First-principles data

We ran r²SCAN on MnCoGa2 (P4/mmm) and found that its cell volume is 52.24 Å³, its number of formula units Z is 1 and its volume per atom is 13.06 Å³.